Calculated properties

hexagonal FeGe (P6/mmm); DFT-LDA; unit-cell volume (6 atoms) 80.44 Å³; volume per atom 13.41 Å³
copper aluminum oxide CuAlO$_{2}$ (P3m1, trigonal); GGA-PBE; unit cell volume (Z = 1) 45.77 Å³
bismuth manganese aluminum oxide Bi$_{2}$MnAlO$_{6}$ (P4/mmm, tetragonal); DFT-LDA; conventional cell volume 105.7 Å³; number of formula units Z 1
intermetallic YMgBi$_{2}$ (P4/nmm, tetragonal); r2SCAN+rVV10; unit-cell volume 221.1 Å³; number of formula units Z 2
intermetallic CaLaAuGa (P4$_{2}$/mmc, tetragonal); GGA-PBEsol; unit cell volume (Z = 2) 197.0 Å³; volume per atom 24.62 Å³
Ti$_{5}$Mg$_{2}$C$_{2}$N$_{5}$ (Immm, orthorhombic); r²SCAN; cell volume V (Z = 2) 272.7 Å³
BAlP$_{2}$ (R3m, rhombohedral); PET-MAD-S 1.6+D3(BJ) (machine-learned potential); volume of the unit cell (hexagonal axes) 188.1 Å³; number of formula units Z 3; volume per atom 15.68 Å³
S (Cmme); HSE06+D3; conventional cell volume 208.3 Å³; number of atoms in the cell 8; volume per atom 26.04 Å³
chalcopyrite ZnSiAs$_{2}$ (I$\bar{4}$2d, tetragonal); B3LYP; cell volume V (Z = 4) 361.1 Å³
barium vanadium oxide BaVO$_{3}$ (P6$_{3}$/mmc, hexagonal); GGA-PBEsol; volume of the conventional unit cell (Z = 4) 252.0 Å³
Ag$_{3}$NaBr$_{3}$I (P4/mmm, tetragonal); SG4; cell volume V (8 atoms) 196.8 Å³
rubidium yttrium oxide RbYO$_{2}$ (R$\bar{3}$m, rhombohedral); r2SCAN+rVV10; unit-cell volume (hexagonal axes, 12 atoms) 202.3 Å³
intermetallic Ba$_{6}$Mg$_{5}$Ag (Cmmm, orthorhombic); r²SCAN; unit cell volume (24 atoms) 973.2 Å³
lanthanum yttrium vanadium oxide LaYV$_{2}$O$_{8}$ (I$\bar{4}$m2, tetragonal); PET-OMat-S (machine-learned potential); unit cell volume (Z = 2) 352.3 Å³
Al$_{8}$Cd$_{8}$Sb$_{7}$PTe$_{8}$ (P1, triclinic); HSEsol; unit cell volume 970.9 Å³; number of atoms in the cell 32
AlGaAgNaO$_{4}$ (C2, monoclinic); GGA-PBEsol; unit-cell volume 614.7 Å³; number of formula units Z 6
cesium potassium tungsten fluoride CsKWF$_{6}$ (I$\bar{4}$m2, tetragonal); WC; unit cell volume (Z = 2) 344.9 Å³
aluminum indium phosphide Al$_{2}$InP$_{3}$ (P6$_{3}$22, hexagonal); r²SCAN; conventional cell volume 214.0 Å³; number of atoms in the cell 12; volume per atom 17.83 Å³
AlInPAs (Pm); PET-OMat-S+D3(BJ) (machine-learned potential); unit cell volume 192.1 Å³; number of formula units Z 2
barium aluminum oxide Ba$_{2}$Al$_{2}$O$_{5}$ (P4/mmm, tetragonal); HSE; unit cell volume (Z = 1) 119.0 Å³
intermetallic HfAg$_{2}$ (P6/mmm, hexagonal); HISS; unit cell volume 56.01 Å³; number of atoms in the cell 3; volume per atom 18.67 Å³
CaIrPtSi2 (P4/nmm); SevenNet-0 (machine-learned potential); cell volume V (Z = 2) 172.6 Å³
InAsO$_{4}$ (Cmcm, orthorhombic); TM; volume of the conventional unit cell (Z = 4) 310.8 Å³
wurtzite SiGe (P6$_{3}$mc, hexagonal); DFT-LDA; unit cell volume 84.28 Å³; number of formula units Z 2
CaBe8N6 (C2/m); r2SCANh; unit-cell volume 222.0 Å³; number of formula units Z 2
CdMg7S6Se2 (P3m1); GGA-PBEsol; volume of the unit cell 378.9 Å³; number of formula units Z 1
sodium indium telluride NaInTe$_{2}$ (I4/mcm, tetragonal); HSEsol; cell volume V (Z = 4) 484.3 Å³; volume per atom 30.27 Å³
B20 NiSi; MACE-MPA-0 (machine-learned potential); cell volume (8 atoms) 89.62 Å³
chromium nitride Cr$_{3}$N$_{2}$ (R$\bar{3}$c, rhombohedral); GGA-PBEsol; volume of the unit cell (hexagonal axes, Z = 6) 264.6 Å³; volume per atom 8.821 Å³
Na2In2AsP (P-1); HSE; unit-cell volume 313.9 Å³; number of formula units Z 2; volume per atom 26.15 Å³
HfSb2 (P4/nmm); HSE; unit cell volume 144.0 Å³; number of atoms in the cell 6
rubidium gold sulfide RbAu$_{3}$S$_{2}$ (C2/m, monoclinic); r²SCAN; cell volume V (Z = 4) 673.6 Å³; volume per atom 28.07 Å³